Simulation summary

## Y3Rh9Sn3P2 (P-62m, hexagonal)
r2SCAN results
ratio of absorption cross-section to particle volume for a small sphere suspended in water at wavelengths of 400 to 700 nm: 15 μm²/μm³
ratio of absorption cross-section to particle volume for a small sphere suspended in water at wavelengths of 700 to 1350 nm: 4.8 μm²/μm³

## orthorhombic scandium molybdate, electron carriers
r2SCAN+SOC results
thermoelectric power at 900 K and a carrier density of 1e+18 cm⁻³: -735 μV/K
thermoelectric power at 900 K and a carrier density of 1e+19 cm⁻³: -537 μV/K
thermoelectric power at 900 K and a carrier density of 1e+20 cm⁻³: -339 μV/K
thermoelectric power at 900 K and a carrier density of 1e+21 cm⁻³: -148 μV/K

## Mg8RuGa2 (C2/m, monoclinic)
r2SCAN results
remark: metallic, and in good metals electrons carry most of the heat
ratio of bulk to shear moduli (K/G): 1.80
longitudinal acoustic velocity: 5.14 km/s
transverse elastic wave velocity vt: 2.90 km/s
Debye velocity: 3.23 km/s
θD: 358 K
minimum lattice contribution to the thermal conductivity: 0.84 W/(m·K)

## Mg8Sc15CrO32 (R-3m, rhombohedral)
PBE0 results
mass per unit volume: 3.60 g cm⁻³
signed distance to the hull of all other phases (positive above): 39 meV atom⁻¹

## RbBiHgCl6 (P-31c, trigonal)
r2SCAN+rVV10 results
zz component of the Rb electric-field-gradient tensor in its principal axis system: -0.40 ×10²¹ V/m²
Rb-site field-gradient asymmetry parameter: 0.00
absolute value of the nuclear quadrupole coupling constant of rubidium: 1.30 MHz
highest nuclear quadrupole resonance frequency of rubidium: 0.652 MHz
zz component of the Bi electric-field-gradient tensor in its principal axis system: 0.70 ×10²¹ V/m²
Bi-site field-gradient asymmetry parameter: 0.00

## Ca(NH2SO3)2·4H2O (C2/c)
r2SCAN+rVV10 results
electron effective mass: 0.55 mₑ

## yttrium scandate (YScO3) (Ibca, orthorhombic), native Sc interstitial (Sc_{i})
HSE06 results
zero-phonon line (ZPL) for hole capture at q = +2: 4.17 eV
lattice relaxation energy for hole capture by the +2 charge state: 0.84 eV
average phonon energy for hole capture in charge state +2: 65 meV
lower bound on the electron–phonon coupling strength (Huang–Rhys S) for hole capture at defect charge +2: 12.8
classical barrier for nonradiative hole capture in charge state +2: 3.31 eV
free-to-bound emission peak (radiative hole capture, initial q = +2): 3.33 eV

## sodium dimolybdate (Na2Mo2O7) (Cmce, orthorhombic)
r2SCAN results
energy spacing of the two uppermost valence bands: 0.00 eV